Calculated properties

Formula; Symmetry; Method; Remark; Result
tetragonal TaAs2; I4/mmm; PBE; -; unit cell volume (6 atoms) 101.8 Å³
tetragonal Ba2SrLaZr2Ti2N8; P4mm; r2SCAN+rVV10; -; unit cell volume (16 atoms) 255.8 Å³
trigonal In4Ga2N3As3; P3m1; r²SCAN; -; unit cell volume (12 atoms) 239.0 Å³
monoclinic HoCoFeCl7; C2/m; r2SCAN+U+rVV10; -; "conventional cell volume 901.6 Å³; number of formula units Z 4"
orthorhombic TiMo2; Cmme; r2SCAN+SOC; -; unit cell volume (Z = 4) 191.9 Å³
MnCd3O4; Pm-3m; PBE; not the ground state; "cell volume 105.0 Å³; number of formula units Z 1"
cubic W; Im-3m; GFN1-xTB (tight binding); -; conventional cell volume (2 atoms) 34.18 Å³
orthorhombic Sr4Al3Ga3; Amm2; SG4; -; "volume of the conventional unit cell 565.6 Å³; number of formula units Z 2"
D03 Fe3Al; -; PET-OMat-S (machine-learned potential); -; "unit-cell volume 188.0 Å³; number of atoms in the cell 16; volume per atom 11.75 Å³"
cubic HfRh; Pm-3m; OFR2; -; unit-cell volume (2 atoms) 33.86 Å³
LiGaAl; Cmmm; r²SCAN; -; "cell volume V 188.5 Å³; number of atoms in the cell 12"
D022 VAl3; I4/mmm; PBE; -; "volume of the unit cell 118.0 Å³; number of atoms in the cell 8; volume per atom 14.75 Å³"